Calculated properties

DFT (r2SCAN) gives AgNi2AsO6 (R3) a unit-cell parameter a of 4.953 Å and a lattice parameter c of 14.50 Å.
BEEF-vdW predicts that MoFe2Rh (I4/mmm) (remark: doubtful) has a net spin moment of 0.88 μB/atom.
r²SCAN+U shifted to the HSE06 gap gives UB4O8 (C2/c) a principal refractive index at 589 nm (axis close to the bc-plane normal) of 1.88, a refractive index for 589 nm light polarised parallel to the b-axis of 1.88 and a principal refractive index at 589 nm (axis inclined 4° to c) of 1.95.
DFT (r2SCAN) predicts that the lanthanum yttrium carbide La2YC6 (C2/m) has an intensity reflection coefficient at 450 nm of 19 %, an intensity reflection coefficient at 550 nm of 71 %, an intensity reflection coefficient at 633 nm of 85 % and an intensity reflection coefficient at 650 nm of 86 %.
DFT (r2SCAN) gives Na3Mn3CrS8 (R-3m) an atomic volume of 19.1 Å³/atom.
r²SCAN with HSE06 band edges gives a MoN contact on c-BN(001) (remark: this method failed its lab check) a ΦBn of 3.65 eV and a ΦBp of 2.13 eV.
DFT (r2SCAN) gives MnCo5Al4 (P4/mmm) an intensity reflection coefficient at 450 nm of 45 %, an intensity reflection coefficient at 550 nm of 45 %, an intensity reflection coefficient at 633 nm of 46 % and an intensity reflection coefficient at 650 nm of 47 %.
DFT (r2SCAN) predicts that Ca2NiPt3Sb4 (P-4m2) has an unscreened plasma energy of the conduction electrons of 4.06 eV, a smallest principal Drude plasma energy ħω_p of 3.53 eV, a lowest plasmon frequency of 14.57 eV, a plasmonic FOM (−Re ε/Im ε) at 633 nm of 0.31, a fraction of incident sunlight absorbed by an opaque specimen of 43 % and a light transmittance τv of a 10 nm layer of 43 %.
DFT (r2SCAN) gives the bismuth magnesium platinum oxide Bi2MgPtO6 (P2_1/c) an ε(0) of 27.0.
r²SCAN+rVV10 gives melt-quenched amorphous Hf0.67Y0.33O1.16N0.45 (remark: a learned potential made the glass) a κ_min (Cahill-Pohl, 300 K) of 0.88 W/m-K, a high-temperature limit of the Cahill-Pohl minimum thermal conductivity of 0.97 W/m-K, a P-wave velocity VP of 4.84 km s⁻¹ and a transverse sound velocity vt of 2.52 km s⁻¹.
r²SCAN+rVV10 gives Nb4SiTe4 (Pbam) an E_f of -0.71 eV per atom.
DFT (r2SCAN) predicts that MnRh14Cu intermetallic (P4/mmm) has a Js of 0.078 T and a spin polarisation P(EF) of 3 %.